Crystal & Symmetry & System & Method & Result \\
\hline
Ca2Rh4InAs3 & P-4m2 & - & r2SCAN & calculated energy band gap 0.00 eV \\
sinoite (disilicon dinitride oxide) & - & oxygen on the nitrogen site next to fluorine incorporated on the oxygen sublattice & r2SCAN & complex binding energy for (F(O)-O(N))²⁺ formed from F(O)⁺ + O(N)⁺ (> 0 is attractive) -0.60 eV; complex binding energy for (F(O)-O(N))⁰ formed from F(O)⁻ + O(N)⁺ (> 0 is attractive) 1.98 eV; complex binding energy for (F(O)-O(N))²⁻ formed from F(O)⁻ + O(N)⁻ (> 0 is attractive) 0.35 eV \\